First-principles data

Formula, Space group, Functional, Volume of the unit cell (16 atoms) [Å³], Volume per atom [Å³]
BaSr2CaS4, Cmmm, vdW-DF-C09, 431.0, 26.94